{"compound": "Cs2UIBr5", "space_group": "I4mm", "method": "r2SCAN+U", "per-atom electron population of the occupied Cs(5p) states": 6.0, "DOS-weighted average of E − E_VBM over occupied Cs 5p states [eV]": -7.52, "per-atom electron population of the occupied U(6d) states": 2.3, "per-atom electron population of the occupied U(5f) states": 2.8, "DOS-weighted average of E − E_VBM over occupied U 5f states [eV]": -0.74, "per-atom electron population of the occupied I(5p) states": 5.4}
{"compound": "Mg2NiO3 (magnesium nickel oxide)", "space_group": "Immm", "method": "r2SCAN+U", "per-atom electron population of the occupied Ni(3d) states": 8.2, "DOS-weighted average of E − E_VBM over occupied Ni 3d states [eV]": -2.60, "per-atom electron population of the occupied O(2p) states": 5.4, "DOS-weighted average of E − E_VBM over occupied O 2p states [eV]": -2.68}